First-principles data

With r²SCAN, we obtain for orthorhombic ErPdGa2 (Cmcm, orthorhombic) a spectral extent of optical hyperbolicity of 0.00 eV and an average interband ε₂ between 800 and 2500 nm of 28.

With r2SCAN+SOC, we obtain for MoCu2 (Cmcm) (on the lattice of TiCu2) a calculated band gap Eg of 0.0 eV.